| crystal | symmetry | functional | result |
|---|---|---|---|
| K3RhO4 | P-1 | DFT (r2SCAN) | nearest-neighbour bond length d(Rh–O) 1.83 Å; nearest-neighbour bond length d(K–O) 2.57 Å |
| RbNaMgCl₄ | No. 11 | r²SCAN+rVV10 | nearest-neighbour bond length d(Mg–Cl) 2.30 Å; nearest-neighbour bond length d(Na–Cl) 2.77 Å; nearest-neighbour bond length d(Rb–Cl) 3.14 Å |
| CsK₃Se₂ | No. 26 | r²SCAN+rVV10 | nearest-neighbour bond length d(K–Se) 3.16 Å; nearest-neighbour bond length d(Cs–Se) 3.56 Å |
| CaLaPt₄Sn₂ | No. 187 | DFT (r2SCAN) | nearest-neighbour bond length d(Pt–Sn) 2.72 Å; nearest-neighbour bond length d(Ca–Pt) 3.06 Å; nearest-neighbour bond length d(La–Pt) 3.11 Å |
| Cd₂ZnTe₃ | No. 9 | r²SCAN+rVV10 | nearest-neighbour bond length d(Zn–Te) 2.64 Å; nearest-neighbour bond length d(Cd–Te) 2.81 Å |
| Ba₃Pd₂ThO₉ | No. 164 | DFT (r2SCAN) | nearest-neighbour bond length d(Pd–O) 1.97 Å; nearest-neighbour bond length d(Th–O) 2.24 Å; nearest-neighbour bond length d(Ba–O) 2.75 Å |
| HfFeAl | No. 189 | DFT (r2SCAN) | nearest-neighbour bond length d(Fe–Al) 2.46 Å; nearest-neighbour bond length d(Hf–Fe) 2.72 Å |
| Ba₅(PO₄)₃Cl | No. 176 | DFT (r2SCAN) | nearest-neighbour bond length d(P–O) 1.55 Å; nearest-neighbour bond length d(Ba–O) 2.60 Å; nearest-neighbour bond length d(Ba–Cl) 3.24 Å |
| SrCu₃ | No. 59 | DFT (r2SCAN) | first-neighbor distance r(Cu–Cu) 2.44 Å; nearest-neighbour bond length d(Sr–Cu) 3.01 Å |
| Cs₂NiSF₆ | No. 139 | r²SCAN+U | nearest-neighbour bond length d(Ni–F) 1.90 Å; nearest-neighbour bond length d(S–F) 1.92 Å; nearest-neighbour bond length d(Cs–F) 2.96 Å |
| Sr₂Ir₃O₉ | No. 197 | DFT (r2SCAN) | nearest-neighbour bond length d(Ir–O) 1.96 Å; nearest-neighbour bond length d(Sr–O) 2.54 Å |
| CaMgCu₂Ge₂ | No. 164 | DFT (r2SCAN) | nearest-neighbour bond length d(Cu–Ge) 2.44 Å; nearest-neighbour bond length d(Mg–Cu) 2.74 Å; nearest-neighbour bond length d(Ca–Ge) 3.10 Å |
| ZrRh₂Zn | No. 123 | DFT (r2SCAN) | nearest-neighbour bond length d(Rh–Zn) 2.72 Å; nearest-neighbour bond length d(Zr–Rh) 2.72 Å |
| PdAu₂F₈ | No. 14 | DFT (r2SCAN) | nearest-neighbour bond length d(Au–F) 1.91 Å; nearest-neighbour bond length d(Pd–F) 2.15 Å |
| TlCu₂HfBr₈ | No. 2 | r²SCAN+rVV10 | nearest-neighbour bond length d(Cu–Br) 2.35 Å; nearest-neighbour bond length d(Hf–Br) 2.56 Å; nearest-neighbour bond length d(Tl–Br) 3.23 Å |
| Sc₄Pt₃Cu | No. 6 | DFT (r2SCAN) | nearest-neighbour bond length d(Sc–Pt) 2.66 Å; nearest-neighbour bond length d(Pt–Cu) 2.68 Å; nearest-neighbour bond length d(Sc–Cu) 2.73 Å |